First-principles data

[DFT-r2SCAN] CaHf7O15 (No. 1): electron effective mass mn* (density of states) = 6.3 m0, effective density of states in the conduction band at 300 K = 4e+20 per cm³, energy offset of the second conduction band from the first = 0.03 eV, hole effective mass = 2.5 m0, hole DOS effective mass = 3.4 m0, NV (300 K) = 1.6e+20 per cm³
[DFT-r2SCAN] K3PtIn3O8 (No. 166): heat of formation = -1.6 eV atom⁻¹
[DFT-HSE06] CdPbGeAsP (P1): net magnetic moment μ = 0.0 μB per atom
[DFT-HSE06] Ba2CrO3F (P4/nmm): theoretical energy band gap = 4.0 eV
[time-dependent r²SCAN] MnMo2S4 (C2/m): position of the main maximum of −Im(1/ε) in TD-DFT = 23.0 eV
[r²SCAN+rVV10] Ra3As2S8 (No. 164): effective mass of electrons in the (001) plane = 0.35 m0, c-axis electron effective mass = 0.68 m0
[r²SCAN+rVV10] TlBr5 (No. 8): E_hull = 84 meV atom⁻¹, cohesive energy of the solid = 1.93 eV atom⁻¹, mass per unit volume = 4.81 g/cm^3, ΔEf with SOC = -0.270 eV atom⁻¹
[DFT (LDA)] Zr2Si2TeSe (No. 99): theoretical energy band gap = 0.0 eV
[DFT-r2SCAN] Y5AgAu4 (No. 123): bandgap calculated with spin–orbit coupling (SOC) = 0.00 eV
[DFT-r2SCAN] SrGa4O7 (C2/c): square root of the a-axis mean-square displacement of O at 298 K = 0.109 Å, root mean square displacement (RMSD) of O along the crystallographic b axis at 298 K = 0.098 Å, rms thermal displacement of O atoms parallel to c at 298 K = 0.096 Å
[DFT-r2SCAN] alpha-B (R-3m): gravimetric heat capacity (T = 300 K) = 1.02 J g⁻¹ K⁻¹
[DFT-r2SCAN] RhCuGe (P4/nmm): N_4d(EF) of Rh in states/(eV·Rh atom) = 0.16, N_3d(EF) of Cu in states/(eV·Cu atom) = 0.041, N_4s(EF) of Ge in states/(eV·Ge atom) = 0.033, N_4p(EF) of Ge in states/(eV·Ge atom) = 0.15